Calculated properties

r2SCAN+rVV10 predicts that beta-Sb₂Te₃ in C2/m has an average Sb Bader charge of 0.42 e and an average Te Bader charge of -0.28 e.